When Fe3Rh4In (Pmmm) is calculated with MACE-MPA-0 (machine-learned potential), the unit cell volume (Z = 1) is 117.0 Å³ and the volume per atom is 14.62 Å³.